MS1 predicts that Ir₄Zn₃Si in I4/mmm, #139 has a unit-cell volume (Z = 2) of 209.3 Å³ and a volume per atom of 13.08 Å³.
MACE-MPA-0 (machine-learned potential) gives ScMg₃AlO₆ in R3m, #160 a unit-cell volume (hexagonal axes) of 382.9 Å³ and a number of formula units Z of 3.
PET-MAD-S 1.6 (machine-learned potential) gives InGaB₂N₄ in Amm2, #38 a unit-cell volume of 147.5 Å³, a number of formula units Z of 2 and a volume per atom of 9.220 Å³.
SOGGA gives Mg₃CdO₄ in P4/nmm, #129 a unit-cell volume of 167.9 Å³ and a number of formula units Z of 2.
PET-OMat-S (machine-learned potential) predicts that Pt₄Au₃ in R3m, #160 has a unit-cell volume (hexagonal axes, Z = 3) of 346.6 Å³ and a volume per atom of 16.50 Å³.
rev-vdW-DF2 gives YHBrI in P-3m1 a unit-cell volume of 192.6 Å³ and a number of atoms in the cell of 8.
GGA-PBEsol predicts that VNbC₂ in P4/mmm, #123 has a unit-cell volume (Z = 1) of 40.39 Å³ and a volume per atom of 10.10 Å³.
vdW-DF-cx predicts that Mo₃N₂ in R3̄m, #166 has a unit-cell volume (hexagonal axes, 15 atoms) of 166.3 Å³ and a volume per atom of 11.09 Å³.
MACE-MPA-0 (machine-learned potential) predicts that Pb3Zn2Se2Te3 in Immm has a unit-cell volume (20 atoms) of 580.3 Å³ and a volume per atom of 29.01 Å³.
r²SCAN gives Ta₃GeB in Cmcm, #63 a unit-cell volume (20 atoms) of 299.8 Å³.
r²SCAN predicts that Fe₃Ir₄Si in I4/mmm, #139 has a unit-cell volume (Z = 2) of 212.3 Å³.
r2SCAN+rVV10 predicts that Ga₂ZrBr₆ in P2₁/c, #14 has a unit-cell volume (Z = 2) of 544.0 Å³.
r2SCAN+D3(BJ) gives TiPtSe₂Te₂ in Pm, #6 a unit-cell volume of 145.6 Å³ and a number of formula units Z of 1.
r2SCAN+U predicts that Fe₇O₉ in C2/m, #12 has a unit-cell volume of 318.7 Å³ and a number of formula units Z of 2.
r2SCAN+U predicts that Ni₃IrO₅ in P2₁/c, #14 has a unit-cell volume of 693.4 Å³, a number of formula units Z of 8 and a volume per atom of 9.630 Å³.
GGA-PBEsol predicts that Ba₄CuAu₃As₄ in Imm2, #44 has a unit-cell volume (Z = 2) of 631.3 Å³ and a volume per atom of 26.30 Å³.